At the DFT (r2SCAN) level, TiCoBi (F-43m, cubic) shows a net magnetic moment per formula unit of 0.00 μB.

At the DFT (r2SCAN) level, Zr$_{3}$CTe (Cmcm, orthorhombic) shows a net magnetic moment per formula unit of 0.00 μB.

According to r²SCAN+rVV10, HgIn$_{2}$Te$_{3}$Se (P2$_{1}$2$_{1}$2$_{1}$, orthorhombic) has a net magnetic moment per formula unit of 0.00 μB.

At the r²SCAN+rVV10 level, KPuGeSe4 (P2_1) shows a net magnetic moment per formula unit of 5.00 μB.

At the DFT (r2SCAN) level, GeRu$_{2}$O$_{5}$ (P-1, triclinic) (remark: the magnetic order is undecided) shows a net magnetic moment per formula unit of 2.0 μB.

At the DFT (r2SCAN) level, Eu$_{3}$HF$_{5}$ (Imm2, orthorhombic) shows a net magnetic moment per formula unit of 21.00 μB.

According to DFT (r2SCAN), Cu$_{3}$B$_{2}$P$_{2}$O$_{9}$(HPO$_{4}$)(OH)$_{2}$ (Cc, monoclinic) has a net magnetic moment per formula unit of 1.00 μB.

At the DFT (r2SCAN) level, Sc$_{2}$SO$_{6}$ (P2$_{1}$2$_{1}$2$_{1}$, orthorhombic) shows a net magnetic moment per formula unit of 0.00 μB.

At the r²SCAN+rVV10 level, CsNdMo2O8 (Pccm) (remark: 4f moments left out) shows a net magnetic moment per formula unit of 0.00 μB.

According to r²SCAN+U, huntite-type lanthanum iron borate has a net magnetic moment per formula unit of 0.00 μB.

At the r²SCAN+U level, Ca$_{2}$VF$_{8}$ (C2/m, monoclinic) shows a net magnetic moment per formula unit of 1.00 μB.

At the RPBE level, V$_{2}$WMoS$_{8}$ (P-6m2, hexagonal) (remark: another spin order may be lower) shows a net magnetic moment per formula unit of 1.57 μB.

According to r²SCAN+rVV10, Sr$_{2}$Pd$_{2}$Ge (Fdd2, orthorhombic) has a net magnetic moment per formula unit of 0.00 μB.

According to DFT (r2SCAN), Ca$_{5}$Ni$_{2}$O$_{8}$ (Immm, orthorhombic) has a net magnetic moment per formula unit of 0.00 μB.

At the DFT (PBE) level, Na$_{4}$Fe$_{3}$As$_{4}$ (P-42m, tetragonal) shows a net magnetic moment per formula unit of 1.8 μB.

According to DFT (PBEsol), B2 NiMn (Pm-3m, cubic) has a net magnetic moment per formula unit of 4.29 μB.

At the DFT (r2SCAN) level, Nd$_{2}$CuTiO$_{6}$ (P-1, triclinic) (remark: 4f moments left out) shows a net magnetic moment per formula unit of 0.00 μB.

According to HSEsol, Ag16GaAl15Te8Se24 (P1) has a net magnetic moment per formula unit of 0.00 μB.

At the DFT (r2SCAN) level, LiB$_{2}$CN (Pnma, orthorhombic) shows a net magnetic moment per formula unit of 0.00 μB.

According to r²SCAN+D4, Y$_{3}$SbSe$_{6}$ (Pm, monoclinic) has a net magnetic moment per formula unit of 0.00 μB.

At the r²SCAN+rVV10 level, Pt$_{2}$In$_{3}$ (P-3m1, trigonal) shows a net magnetic moment per formula unit of 0.00 μB.

At the r²SCAN+U level, CaCuO$_{2}$ (C2, monoclinic) shows a net magnetic moment per formula unit of 0.00 μB.

According to DFT (r2SCAN), Hf$_{4}$Nb$_{4}$TlSi$_{8}$Sb$_{4}$Te$_{4}$ (Cmmm, orthorhombic) has a net magnetic moment per formula unit of 0.00 μB.

At the DFT (r2SCAN) level, Rb$_{2}$V$_{4}$O$_{11}$ (P2, monoclinic) shows a net magnetic moment per formula unit of 0.00 μB.